{"compound": "Ta2N3", "space_group": "P-4m2", "method": "r²SCAN-L", "unit-cell volume [Å³]": 51.65, "number of formula units Z": 1, "volume per atom [Å³]": 10.33}
{"compound": "SiC", "space_group": "Imm2", "method": "Tersoff (force field)", "remark": "doubtful: it relaxed to a cell whose proportions differ from the given one's by over 8%", "cell volume (12 atoms) [Å³]": 123.7}
{"compound": "LiScAl6", "space_group": "Fm-3m", "method": "PBE", "conventional cell volume [Å³]": 541.6, "number of atoms in the cell": 32}
{"compound": "Sn3PtS7Te", "space_group": "R3m", "method": "r2SCAN", "cell volume V (hexagonal axes) [Å³]": 878.9, "number of formula units Z": 3}
{"compound": "CaGa2S4", "space_group": "Cccm", "method": "PET-MAD-S 1.6 (machine-learned potential)", "conventional cell volume [Å³]": 620.5, "number of atoms in the cell": 28}
{"compound": "InGa2O4F", "space_group": "R3m", "method": "r²SCAN+rVV10", "volume of the conventional unit cell (hexagonal axes) [Å³]": 292.3, "number of formula units Z": 3, "volume per atom [Å³]": 12.18}
{"compound": "SrCa7Mn5Ti3O24", "space_group": "Cm", "method": "r²SCAN+U", "volume of the conventional unit cell (Z = 2) [Å³]": 860.8}
{"compound": "Ba7O4I6", "space_group": "Cm", "method": "r²SCAN+rVV10", "unit cell volume (34 atoms) [Å³]": 1183}
{"compound": "Cs3Au2Cl", "space_group": "Immm", "method": "MACE-MPA-0+D3(BJ) (machine-learned potential)", "volume of the conventional unit cell [Å³]": 528.5, "number of formula units Z": 2}
{"compound": "CuAl", "space_group": "P-6m2", "method": "EAM (force field)", "remark": "doubtful: it relaxed to a cell whose proportions differ from the given one's by over 8%", "unit-cell volume (Z = 1) [Å³]": 28.66}
{"compound": "ScAg7As", "space_group": "P4/nmm", "method": "r2SCAN", "unit cell volume [Å³]": 321.5, "number of atoms in the cell": 18}
{"compound": "V4O2NH", "space_group": "Pm", "method": "r2SCAN", "unit cell volume (8 atoms) [Å³]": 73.76}
{"compound": "In5NP2As2", "space_group": "R3m", "method": "PBE", "conventional cell volume (hexagonal axes) [Å³]": 764.8, "number of formula units Z": 3, "volume per atom [Å³]": 25.49}
{"compound": "K4TlF5", "space_group": "Immm", "method": "r2SCAN", "volume of the conventional unit cell [Å³]": 387.8, "number of formula units Z": 2}
{"compound": "Eu2PaO4Cl", "space_group": "P4/mmm", "method": "HSE06", "cell volume [Å³]": 136.6, "number of atoms in the cell": 8}
{"compound": "Mg3Hf2ZrO9", "space_group": "Cmmm", "method": "HSE06", "volume of the unit cell [Å³]": 408.9, "number of atoms in the cell": 30}